Crystal & Space group & Method & Result \\
\hline
monoclinic Cl$_{6}$CoCsRh & C2 & r2SCAN+U+rVV10 & 5p orbital population per Cs atom (occupied states) 6.0; mean energy of the filled cesium 5p states measured from the valence band edge -7.14 eV; 3d orbital population per Co atom (occupied states) 7.2; mean energy of the filled cobalt 3d states measured from the valence band edge -3.30 eV; 4d orbital population per Rh atom (occupied states) 7.6; mean energy of the filled rhodium 4d states measured from the valence band edge -2.01 eV \\
TiSe2 & R-3m & r2SCAN+rVV10 & 3d orbital population per Ti atom (occupied states) 2.7; occupied Ti 3d band center relative to the Fermi level -2.99 eV; 4p orbital population per Se atom (occupied states) 4.5; occupied Se 4p band center relative to the Fermi level -2.97 eV \\
orthorhombic GdTc4Ge2 & Cmmm, no. 65 & r2SCAN & 4s orbital population per Ge atom (occupied states) 1.3; occupied Ge 4s band center relative to the Fermi level -9.18 eV; 4p orbital population per Ge atom (occupied states) 3.0; occupied Ge 4p band center relative to the Fermi level -3.23 eV \\
hexagonal Er8CoGa3 & P6_3mc, no. 186 & r2SCAN & 5d orbital population per Er atom (occupied states) 2.1; occupied Er 5d band center relative to the Fermi level -1.73 eV; 3d orbital population per Co atom (occupied states) 7.9; occupied Co 3d band center relative to the Fermi level -1.68 eV; 4s orbital population per Ga atom (occupied states) 1.2; occupied Ga 4s band center relative to the Fermi level -6.51 eV \\
Nb4Mo3Ir & Pmmm & r2SCAN & 4d orbital population per Nb atom (occupied states) 4.1; occupied Nb 4d band center relative to the Fermi level -2.56 eV; 4d orbital population per Mo atom (occupied states) 5.3; occupied Mo 4d band center relative to the Fermi level -2.20 eV; 5d orbital population per Ir atom (occupied states) 7.8; occupied Ir 5d band center relative to the Fermi level -3.76 eV \\
cubic GaIrPdZr & F$\bar{4}$3m & r2SCAN & 4s orbital population per Ga atom (occupied states) 1.2; occupied Ga 4s band center relative to the Fermi level -7.42 eV; 4p orbital population per Ga atom (occupied states) 2.4; occupied Ga 4p band center relative to the Fermi level -3.88 eV \\
orthorhombic B$_{4}$Cr$_{2}$W & Immm & r2SCAN & 5d orbital population per W atom (occupied states) 4.8; occupied W 5d band center relative to the Fermi level -4.91 eV; 3d orbital population per Cr atom (occupied states) 5.1; occupied Cr 3d band center relative to the Fermi level -2.63 eV; 2p orbital population per B atom (occupied states) 2.5; occupied B 2p band center relative to the Fermi level -5.98 eV \\
tetragonal Bi$_{5}$PdSr$_{8}$ & I$\bar{4}$ & r2SCAN+rVV10 & 4d orbital population per Pd atom (occupied states) 9.8; occupied Pd 4d band center relative to the Fermi level -1.66 eV; 6s orbital population per Bi atom (occupied states) 1.8; occupied Bi 6s band center relative to the Fermi level -9.71 eV; 6p orbital population per Bi atom (occupied states) 4.8; occupied Bi 6p band center relative to the Fermi level -1.08 eV \\